Crystal  Space group  Method  Remark  Net moment [μB/formula unit]
tetragonal LiAcBi  P4/nmm, tetragonal  r²SCAN+rVV10  -  0.00
monoclinic Cs₅GdO₄  P2₁, monoclinic  r2SCAN  the magnetic order is undecided  7.0
tetragonal MgGdGe₂  I4₁/amd, tetragonal  PBE+U  -  0.00
cubic TiCoPo  F4̄3m, cubic  r2SCAN  -  0.00
monoclinic Nb₂WVO₈  C2/m, monoclinic  PBE  not the ground state  2.16
orthorhombic Tl₂MgS₂  Ibam, orthorhombic  r²SCAN+rVV10  -  0.00
C14 ScMn₂  -  PBE  in its own antiferromagnetic order  0.00
tetragonal PdNi₂Ga  P4/mmm, tetragonal  MS-PBEl  -  0.98
cubic Fe₅Ni₄Ge₄  P4̄3m, cubic  r2SCAN  -  17.14
orthorhombic NbVO₄  Cmm2, orthorhombic  r²SCAN+U  -  0.00
monoclinic AcSiSe₃  P2₁/c, monoclinic  r²SCAN+rVV10  -  0.00
cubic Co₂FeGa  Fm3̄m, cubic  r2SCAN  -  5.2
CaCdSn2As4  I-4  r²SCAN+rVV10  -  0.00
monoclinic PbMn₂Br₆  C2/m, monoclinic  HISS  other calculations of this phase find no net moment  10.00
Co2WAl  Fm-3m  r2SCAN  -  2.95
TiMn4Cu2Sn  I4/mmm  r²SCAN+rVV10  -  12.6